Compound & Symmetry & Method & Remark & Result \\
\hline
YbAl3 & Pm-3m & PET-OMat-S (machine-learned potential) & - & cell volume 74.82 Å³; number of formula units Z 1 \\
CdHg2Te3 & Cmc21 & Stillinger-Weber (force field) & - & unit cell volume (Z = 4) 811.0 Å³ \\
CaHAt$_2$ & P-1 & r2SCAN+rVV10 & - & unit cell volume (8 atoms) 282.5 Å³ \\
Sr5Ru8O24(O2)2 & P-1 & r2SCAN & - & unit-cell volume 578.1 Å³; number of formula units Z 1 \\
Hg$_2$Cd$_2$STe$_3$ & Cm & PBEsol & - & volume of the conventional unit cell 509.1 Å³; number of formula units Z 2 \\
GaScN$_2$ & R-3m & MACE-MPA-0+D3(BJ) (machine-learned potential) & - & volume of the conventional unit cell (hexagonal axes) 123.2 Å³; number of formula units Z 3; volume per atom 10.27 Å³ \\
Cr$_2$MoWC$_2$ & Pm & HSE06 & - & unit-cell volume 65.35 Å³; number of formula units Z 1 \\
Ag$_2$KCsF$_6$ & I422 & SevenNet-l3i5 (machine-learned potential) & doubtful & volume of the conventional unit cell 351.5 Å³; number of formula units Z 2 \\